Calculated properties

1. Cu2HgSiSe4 (Pmn21): HSE06 with spin–orbit coupling intrinsic Seebeck coefficient at 600 K -646 μV/K, intrinsic Seebeck coefficient at 900 K -431 μV/K
2. Ca3Si9B36C (R3m, rhombohedral): r²SCAN with spin–orbit coupling intrinsic Seebeck coefficient at 900 K -380 μV/K
3. Nd4O4Se3 (Amm2, orthorhombic): r²SCAN with spin–orbit coupling intrinsic Seebeck coefficient at 900 K -341 μV/K
4. InSe2 (C2/m, monoclinic): r²SCAN with spin–orbit coupling (remark: The undoped crystal's own electrons and holes change the coefficient by 10 μV/K or more up to 10¹⁸ per cm³ at 600 K and up to 10¹⁹ at 900 K, and the second set's often at heavier doping and lower temperature too. Those values, of which some even have their sign reversed, hang on the gap, and on giving electrons and holes the same relaxation time. r2SCAN usually makes a gap too narrow. HSE06 gives these bands a gap of 0.87 eV) intrinsic thermopower along the most conductive direction at 300 K -82 μV/K, intrinsic thermopower along the most conductive direction at 600 K 29 μV/K, intrinsic thermopower along the most conductive direction at 900 K 72 μV/K, zero-doping Seebeck coefficient at 300 K in the second most conductive principal direction -756 μV/K, zero-doping Seebeck coefficient at 600 K in the second most conductive principal direction -445 μV/K, zero-doping Seebeck coefficient at 900 K in the second most conductive principal direction -346 μV/K
5. MoWS4 (P-6m2, hexagonal): r²SCAN with spin–orbit coupling (remark: The undoped crystal's own electrons and holes change the coefficient by 10 μV/K or more up to 10¹⁸ per cm³ at 900 K, and the second set's often at heavier doping and lower temperature too. Those values hang on the gap, and on giving electrons and holes the same relaxation time. r2SCAN usually makes a gap too narrow. HSE06 gives these bands a gap of 1.34 eV) intrinsic Seebeck coefficient at 600 K -72 μV/K, intrinsic Seebeck coefficient at 900 K -51 μV/K
6. TiZrSe4 (P2/m, monoclinic): r²SCAN with spin–orbit coupling (remark: The undoped crystal's own electrons and holes change the coefficient by 10 μV/K or more up to 10¹⁹ per cm³ at 300 K, up to 10²⁰ at 600 K and up to 10²⁰ at 900 K, and the second set's often at heavier doping and lower temperature too. Those values hang on the overlap, and on giving electrons and holes the same relaxation time. r2SCAN can close a real gap. HSE06 gives these bands a gap of 0.23 eV) undoped Seebeck coefficient along the third-best conducting direction at 300 K 71 μV/K, undoped Seebeck coefficient along the third-best conducting direction at 600 K 129 μV/K, undoped Seebeck coefficient along the third-best conducting direction at 900 K 140 μV/K
7. Ba3Sb2P (P-62m, hexagonal): r²SCAN with spin–orbit coupling (remark: The undoped crystal's own electrons and holes change the coefficient by 10 μV/K or more up to 10¹⁹ per cm³ at 600 K and up to 10²⁰ at 900 K, and the second set's often at heavier doping and lower temperature too. Those values, of which some even have their sign reversed, hang on the gap, and on giving electrons and holes the same relaxation time. r2SCAN usually makes a gap too narrow. HSE06 gives these bands a gap of 0.62 eV) intrinsic Seebeck coefficient at 300 K -439 μV/K, intrinsic Seebeck coefficient at 600 K -313 μV/K, intrinsic Seebeck coefficient at 900 K -280 μV/K
8. indium bismuthide (P4/nmm, tetragonal): r²SCAN with spin–orbit coupling (remark: The undoped crystal's own electrons and holes change the coefficient by 10 μV/K or more up to 10²⁰ per cm³ at 300 K, up to 10²¹ at 600 K and up to 10²¹ at 900 K, and the second set's often at heavier doping and lower temperature too. Those values hang on the overlap, and on giving electrons and holes the same relaxation time. r2SCAN can close a real gap. HSE06 gives these bands no gap) intrinsic Seebeck coefficient at 300 K 34 μV/K, intrinsic Seebeck coefficient at 600 K 40 μV/K, intrinsic Seebeck coefficient at 900 K 37 μV/K
9. MgInGaTe4 (I-4): HSE06 with spin–orbit coupling intrinsic Seebeck coefficient along the a axis at 900 K -211 μV/K, S_c (undoped, 900 K) 199 μV/K
10. ZnSr2SbP (P2_1/m, monoclinic): HSE06 with spin–orbit coupling intrinsic thermopower along the most conductive direction at 600 K 570 μV/K, intrinsic thermopower along the most conductive direction at 900 K 377 μV/K
11. ScB2C2 (Pbam, orthorhombic): r²SCAN with spin–orbit coupling (remark: The undoped crystal's own electrons and holes change the coefficient by 10 μV/K or more up to 10²¹ per cm³ at 300 K, up to 10²¹ at 600 K and up to 10²¹ at 900 K, and the second set's often at heavier doping and lower temperature too. Those values, of which some even have their sign reversed, hang on the overlap, and on giving electrons and holes the same relaxation time. r2SCAN can close a real gap) intrinsic Seebeck coefficient along the a axis at 300 K -1 μV/K, Seebeck tensor component S_bb at 300 K without doping -3 μV/K, Seebeck tensor component S_bb at 600 K without doping -5 μV/K
12. wurtzite-stannite CdCu2SiSe4: HSE06 with spin–orbit coupling intrinsic Seebeck coefficient at 900 K -644 μV/K
13. bismuth tetroxide (C2/c, monoclinic): r²SCAN with spin–orbit coupling intrinsic Seebeck coefficient at 900 K -651 μV/K
14. Pt3Rb2S4 (Fmmm, orthorhombic): r²SCAN with spin–orbit coupling intrinsic Seebeck coefficient along the a axis at 900 K -625 μV/K, Seebeck tensor component S_bb at 900 K without doping -244 μV/K, S_c (undoped, 900 K) -338 μV/K
15. Ni5La2C3 (P4/mbm, tetragonal): r²SCAN with spin–orbit coupling (remark: The undoped crystal's own electrons and holes change the coefficient by 10 μV/K or more up to 10²¹ per cm³ at 300 K, up to 10²¹ at 600 K and up to 10²¹ at 900 K, and the second set's often at heavier doping and lower temperature too. Those values hang on the overlap, and on giving electrons and holes the same relaxation time. r2SCAN can close a real gap) intrinsic Seebeck coefficient along the a axis at 300 K 56 μV/K, intrinsic Seebeck coefficient along the a axis at 600 K 57 μV/K, intrinsic Seebeck coefficient along the a axis at 900 K 38 μV/K, S_c (undoped, 300 K) 23 μV/K, S_c (undoped, 600 K) 0 μV/K, S_c (undoped, 900 K) -17 μV/K
16. CuGeSiP3 (Cm, monoclinic): HSE06 with spin–orbit coupling undoped Seebeck coefficient along the third-best conducting direction at 300 K 237 μV/K, undoped Seebeck coefficient along the third-best conducting direction at 600 K -45 μV/K, undoped Seebeck coefficient along the third-best conducting direction at 900 K -238 μV/K